Computed values

* Y₁₁Sn₁₀ (I4/mmm, tetragonal): r2SCAN meta-GGA computed band gap with SOC 0.00 eV
* Sn2Se3Te (Pmn21), sheet, 2 layers: r2SCAN+D3(BJ) cleaving energy 0.31 J/m^2